Computed values

compound, space group, case, method, V/N [A^3/atom]
KPdSn, C2/m, -, r²SCAN, 29.6
CuHg2GaSe2S2, P1, -, GGA-PBEsol, 23.1
IrRhHgGa, F-43m, -, vdW-DF2, 17.7
Na3Cr2MoO6, C2/m, -, r2SCAN+U, 10.7
ScZr4Ti, P-1, -, r²SCAN, 22.6
Ba2Ga2Se5, Pbca, -, r²SCAN, 29.4
V2TiZr2N5, R3m, +1.5% [0001] uniaxial strain, r²SCAN, 10.2
LaNiAuAl5, Imm2, -, r²SCAN, 18.2
PbSO, P2_12_12, -, SCAN+rVV10, 20.9
MgCdTe2, Cm, -, r2SCAN+rVV10, 34.0
PtAgCuAl, Pmmm, +1.6% isotropic strain within the (001) plane, PET-MAD-S 1.6 (machine-learned potential), 14.6
CaRhZnGa2, I-4m2, -, r²SCAN, 18.2
Au2AgAl, P4/mmm, -, r2SCAN+D3(BJ), 16.4
ZnAlSbTe, R3m, -, r2SCAN+rVV10, 28.7
Ba2Pu2O7, Imma, -, r²SCAN, 16.9
La3Co2Ga3, C2/m, -, r²SCAN, 21.9